{"compound": "defect chalcopyrite ZnGa2S4", "space_group": "I-4", "system": "holes", "method": "r2SCAN with spin–orbit coupling", "maximum power factor per unit relaxation time (PF/τ) at 300 K [×10¹⁰ W/(m K² s)]": 24, "maximum power factor per unit relaxation time (PF/τ) at 600 K [×10¹⁰ W/(m K² s)]": 60, "maximum power factor per unit relaxation time (PF/τ) at 900 K [×10¹⁰ W/(m K² s)]": 81}
{"compound": "monoclinic OsSbTe", "space_group": "P2₁/c, #14", "system": "valence-band holes", "method": "HSE06 with spin–orbit coupling", "maximum power factor per unit relaxation time (PF/τ) at 300 K [×10¹⁰ W/(m K² s)]": 15, "maximum power factor per unit relaxation time (PF/τ) at 600 K [×10¹⁰ W/(m K² s)]": 34, "maximum power factor per unit relaxation time (PF/τ) at 900 K [×10¹⁰ W/(m K² s)]": 42}
{"compound": "β-MoO3", "space_group": "P21/c", "system": "electrons", "method": "r2SCAN with spin–orbit coupling", "maximum power factor per unit relaxation time (PF/τ) at 300 K [×10¹⁰ W/(m K² s)]": 26, "maximum power factor per unit relaxation time (PF/τ) at 600 K [×10¹⁰ W/(m K² s)]": 53, "maximum power factor per unit relaxation time (PF/τ) at 900 K [×10¹⁰ W/(m K² s)]": 77}
{"compound": "tetragonal In₂Te₂Se", "space_group": "I4₁md, #109", "system": "valence-band holes", "method": "r2SCAN with spin–orbit coupling", "maximum power factor per unit relaxation time (PF/τ) at 300 K [×10¹⁰ W/(m K² s)]": 13, "maximum power factor per unit relaxation time (PF/τ) at 600 K [×10¹⁰ W/(m K² s)]": 35, "maximum power factor per unit relaxation time (PF/τ) at 900 K [×10¹⁰ W/(m K² s)]": 51}